DFT results

- ScInF6 (space group R-3): r2SCAN+U unit cell volume (hexagonal axes) 366.0 Å³, number of formula units Z 3
- Nd-Rh-In compound NdRh₂In₇ (space group I4/mmm, No. 139): r2SCAN unit cell volume 458.6 Å³, number of formula units Z 2
- bismuth gold indium oxide (Bi₁₂AuIn₁₉O₄₈) (space group P1, No. 1): r2SCANh unit cell volume 1177 Å³, number of formula units Z 1, volume per atom 14.71 Å³
- Li-In compound Li₃In₂ (space group R-3m, No. 166): PBE unit cell volume (hexagonal axes, Z = 3) 287.0 Å³, volume per atom 19.14 Å³
- SScSe (space group P-1, No. 2): r2SCAN unit cell volume 128.9 Å³, number of atoms in the cell 6
- Li-Pt compound LiPt₂ (space group Fd-3m, No. 227): PBE unit cell volume 410.6 Å³, number of atoms in the cell 24, volume per atom 17.11 Å³
- Ba2CaB2O6 (space group C2/m): PBEsol unit cell volume (22 atoms) 301.5 Å³
- Al₄C₄Si (space group Pmmn, No. 59): LDA unit cell volume 393.5 Å³, number of formula units Z 4, volume per atom 10.93 Å³
- MgCd2ZnS4 (space group P3m1): PBEsol unit cell volume 182.1 Å³, number of atoms in the cell 8
- CuLa₃O₂S₃ (space group Pnma, No. 62): r2SCANh unit cell volume 694.8 Å³, number of formula units Z 4, volume per atom 19.30 Å³
- AsC₂Cr₄Ge (space group P-6m2, No. 187): PET-OMat-S (machine-learned potential) unit cell volume (Z = 1) 90.51 Å³
- La2IrTe (space group R-3m): r2SCAN unit cell volume (hexagonal axes, Z = 3) 364.2 Å³